Ni5Cu2Al [I4/mmm]
functional: r²SCAN+SOC
net spin magnetization: 0.23 T

ScTiCo2 [P4/mmm]
functional: r²SCAN+SOC
net spin magnetization: 0.22 T

Li2CaMnCl6 [R3]
functional: r²SCAN+SOC
net spin magnetization: 0.27 T

Mn2Pd5Zn [Pbam]
functional: r²SCAN+SOC
net spin magnetization: 0.90 T

CaMnNiAs2 [I-4m2]
functional: r²SCAN+SOC
net spin magnetization: 0.45 T

Cr2CoB2 [P4/mbm]
functional: r²SCAN+SOC
net spin magnetization: 1.21 T

Sc3TaCo4 [Pmmm]
functional: r²SCAN+SOC
net spin magnetization: 0.22 T

CrMn6Co5 [Cmmm]
functional: r²SCAN+SOC
net spin magnetization: 1.74 T

Sc4MnRh5 [P4/mmm]
functional: r²SCAN+SOC
net spin magnetization: 0.34 T

TiNi2Ir [P4/mmm]
functional: r²SCAN+SOC
net spin magnetization: 0.15 T

Fe5Ni4 [I4/mmm]
functional: r²SCAN+SOC
net spin magnetization: 1.94 T

CuSeO4·H2O [P-1]
functional: r²SCAN+SOC
net spin magnetization: 0.12 T